First-principles data

According to r2SCAN with HSE06 band edges, CuGa2 on InGaP2(001) (remark: this method failed its lab check) has a barrier height Φ_Bn of 0.91 eV and a barrier height Φ_Bp of 0.82 eV.
At the r2SCAN with hybrid band edges level, a 4H-SiC channel with an a-Ti0.7Ba0.3O1.7 dielectric (remark: a learned potential made the glass; this method failed a lab check: barrier for electrons) shows a CBO (insulator relative to the semiconductor) of -0.058 eV.
According to r2SCAN+rVV10 with HSE06 band edges, the gold(111)–1L antimony telluride interface (remark: this method failed a lab check: a barrier's change between two contacts, against spectra) has a barrier height Φ_Bn of -0.0851 eV and a barrier height Φ_Bp of 0.819 eV.
According to r2SCAN+rVV10 with HSE06 band edges, tetragonal zirconium trialuminide (101)/orthorhombic indium vanadate (001), fit 2 (remark: this method failed a lab check: a barrier's change between two metals on one substrate) has a barrier height Φ_Bn of 0.664 eV and a barrier height Φ_Bp of 3.98 eV.
At the r2SCAN with HSE06 band edges level, the gallium nitride (0001)/TaPd2 interface (remark: this method failed its lab check) shows a barrier height Φ_Bn of 0.31 eV and a barrier height Φ_Bp of 2.84 eV.
At the r2SCAN+rVV10 with HSE06 band edges level, the tungsten(110)/niobium pentoxide (100) interface shows a barrier height Φ_Bn of 0.910 eV.
At the r2SCAN with hybrid band edges level, a 4H-SiC channel with an a-Al0.5Sn0.5O1.5N0.17 dielectric (remark: a learned potential made the glass; this method failed a lab check: barrier for electrons) shows a CBO (insulator relative to the semiconductor) of -1.10 eV.
At the r2SCAN+rVV10 with HSE06 band edges level, the nickel(111)/tetragonal zirconia-structured zirconia(001) interface shows a barrier height Φ_Bn of 1.40 eV. As measured, Ni on ZrO2 has a Schottky barrier for electrons of 3.2 eV (ALD film on (100) Si, internal photoemission).
At the r2SCAN+rVV10 with HSE06 band edges level, rhombohedral arsenic(0001)/orthorhombic calcium bromide (010) (remark: this method failed a lab check: a barrier's change between two metals on one substrate) shows a barrier height Φ_Bn of 2.74 eV and a barrier height Φ_Bp of 3.15 eV.
According to r2SCAN+rVV10 with HSE06 band edges, hexagonal titanium(10-10)/enargite-type copper selenophosphate (010) (remark: this method failed a lab check: a barrier's change between two metals on one substrate) has a barrier height Φ_Bn of 0.69 eV and a barrier height Φ_Bp of 0.38 eV.
At the r2SCAN+rVV10 with HSE06 band edges level, tetragonal iron palladium (100)/tetragonal InGaSb2(100) [zincblende (110)] (remark: this method failed a lab check: a barrier's change between two metals on one substrate) shows a barrier height Φ_Bn of 0.03 eV and a barrier height Φ_Bp of 0.09 eV.
At the r2SCAN with HSE06 band edges level, the N-terminated diamond(100)/Zr3Ga2 interface (remark: this method failed its lab check) shows a barrier height Φ_Bn of 3.71 eV and a barrier height Φ_Bp of 1.58 eV.
According to r2SCAN+rVV10 with HSE06 band edges, Fm-3m Pt(110) on C2/m MgV2O6(001) (remark: this method failed a lab check: a barrier's change between two metals on one substrate) has a barrier height Φ_Bn of 0.974 eV and a barrier height Φ_Bp of 3.01 eV.
According to r2SCAN+rVV10 with HSE06 band edges, the silver(001)/polar orthorhombic hafnia-structured hafnium oxide (110) interface has a barrier height Φ_Bn of 2.81 eV.
According to r2SCAN with hybrid band edges, amorphous La0.8Zr0.2O1.6 on Si3Ge (remark: a learned potential made the glass; this method failed its lab check) has a CBO (insulator relative to the semiconductor) of 2.069 eV and a VBO (semiconductor relative to the insulator) of 2.49 eV.
According to r2SCAN with HSE06 band edges, the In2AsP(001)/Nb3Pt interface (remark: this method failed its lab check) has a barrier height Φ_Bn of -0.04 eV and a barrier height Φ_Bp of 0.79 eV.
According to r2SCAN with HSE06 band edges, PtSi on 3C-SiC(110) (remark: this method failed its lab check) has a barrier height Φ_Bn of 0.57 eV and a barrier height Φ_Bp of 1.65 eV.
At the r2SCAN+rVV10 with HSE06 band edges level, Pnma ZrPtGe(001) on P-3m1 SnSe2(0001) (remark: this method failed a lab check: a barrier's change between two metals on one substrate) shows a barrier height Φ_Bn of 0.230 eV and a barrier height Φ_Bp of 1.04 eV.
At the r2SCAN with HSE06 band edges level, the aluminum nitride (000-1)/chromium interface (remark: this method failed its lab check) shows a barrier height Φ_Bn of 2.12 eV and a barrier height Φ_Bp of 3.49 eV.
According to r2SCAN+rVV10 with HSE06 band edges, B2 YAg(110)/trigonal silica(10-10) (remark: this method failed a lab check: a barrier's change between two metals on one substrate) has a barrier height Φ_Bn of 3.09 eV and a barrier height Φ_Bp of 4.78 eV.
At the r2SCAN+rVV10 with HSE06 band edges level, hexagonal SrPd5(10-10)/tetragonal lead titanate (100) (remark: this method failed a lab check: a barrier's change between two metals on one substrate) shows a barrier height Φ_Bn of 0.304 eV and a barrier height Φ_Bp of 2.55 eV.
According to r2SCAN+rVV10 with HSE06 band edges, the indium(101)–1L germanium selenide interface (remark: this method failed a lab check: a barrier's change between two contacts, against spectra) has a barrier height Φ_Bn of 0.709 eV and a barrier height Φ_Bp of 1.16 eV.
At the r2SCAN+rVV10 with HSE06 band edges level, hexagonal Ta3AlC2(0001)/hexagonal tungsten disulfide (0001) (remark: this method failed a lab check: a barrier's change between two metals on one substrate) shows a barrier height Φ_Bn of 0.69 eV and a barrier height Φ_Bp of 0.82 eV.
At the r2SCAN+rVV10 with HSE06 band edges level, fcc lead(110)/tetragonal SrCu2O2(100) (remark: this method failed a lab check: a barrier's change between two metals on one substrate) shows a barrier height Φ_Bn of 1.54 eV and a barrier height Φ_Bp of 1.56 eV.
At the r2SCAN+rVV10 with HSE06 band edges level, the ruthenium aluminide (110)/polar orthorhombic hafnia-structured zirconia(110) interface shows a barrier height Φ_Bn of 2.01 eV.
According to r2SCAN with hybrid band edges, amorphous Zn0.6La0.4O1.2 on Si (remark: a learned potential made the glass; this method failed its lab check) has a CBO (insulator relative to the semiconductor) of 0.856 eV and a VBO (semiconductor relative to the insulator) of 2.334 eV.
At the r2SCAN with HSE06 band edges level, the germanium(100)/PdCoO2 interface (remark: this method failed its lab check) shows a barrier height Φ_Bn of 0.48 eV and a barrier height Φ_Bp of 0.17 eV.
According to r2SCAN with HSE06 band edges, the InAlAs2(001)/BePd interface (remark: this method failed its lab check) has a barrier height Φ_Bn of 0.76 eV and a barrier height Φ_Bp of 0.60 eV.
According to r2SCAN+rVV10 with HSE06 band edges, rock-salt holmium monosulfide (100)/chalcopyrite copper aluminum ditelluride (103), fit 2 (remark: this method failed a lab check: a barrier's change between two metals on one substrate; 4f levels left out) has a barrier height Φ_Bn of 1.34 eV and a barrier height Φ_Bp of 0.768 eV.
According to r2SCAN+rVV10 with HSE06 band edges, I41/amd YSi2(103) on P63/mmc MoTe2(0001) (remark: this method failed a lab check: a barrier's change between two metals on one substrate) has a barrier height Φ_Bn of 0.29 eV and a barrier height Φ_Bp of 0.92 eV.
According to r2SCAN+rVV10 with HSE06 band edges, the palladium(001)/anatase-structured titanium dioxide (101) interface has a barrier height Φ_Bn of 0.477 eV. In experiments on Pd on TiO2, the Schottky barrier for electrons is 0.67 eV (initial value in air, before hydrogen exposure).
At the r2SCAN+rVV10 with HSE06 band edges level, tetragonal titanium trialuminide (112)/rhombohedral copper aluminum oxide (11-20) (remark: this method failed a lab check: a barrier's change between two metals on one substrate) shows a barrier height Φ_Bn of 1.61 eV and a barrier height Φ_Bp of 1.89 eV.